Simulation summary

EuNi₂Sb₂ (I4/mmm), (1 0 5) surface by r²SCAN+rVV10 => E_vac − EF 3.75 eV